Simulation summary

At the PBEsol level, the cubic IrCoGe₂ (110) surface in Fm-3m, No. 225 (8.5 Å thick film) shows a vacuum work function of 4.77 eV.
According to r²SCAN, the (100) surface of Nb6WPt in I4/mmm (9.2 Å film) has a vacuum work function of 4.38 eV.
According to optB88-vdW, the (111) surface of Sr2Ca6Ir in Fm-3m (13.0 Å film) has a vacuum work function of 1.57 eV.
At the r2SCAN+rVV10 level, the hexagonal Co₃InSn₂ (10-10) surface in P6/mmm, No. 191 shows a vacuum work function of 4.51 eV.
According to WC, the trigonal SrLaZn₂Si₂ (11-20) surface in P-3m1, No. 164 (4.2 Å thick film) has a vacuum work function of 2.62 eV.
According to PBEsol, the L12 PdCu₃ (311) surface in Pm-3m, No. 221 (6.6 Å thick film) has a vacuum work function of 4.80 eV.
According to r²SCAN, the (100) surface of Ti6ZnBi in Pm-3 (ending in Ti over Ti2Zn) has a vacuum work function of 3.47 eV.
At the rMS-RPBEl level, a sheet of TaWS3Se in Cm (3 layers) (remark: doubtful) shows a vacuum work function of 5.75 eV.